Calculated properties

Compound  Symmetry  Theory  R2SCAN gap with the coupling [eV]
Tl3TeF  Pm-3m  r²SCAN + SOC  0.12
NaLiB4O7  Fdd2  r²SCAN + SOC  6.68
Ta3Ni5Sb5  C2  r²SCAN + SOC  0.57
Rb5PTe  P4/mmm  r²SCAN + SOC  0.51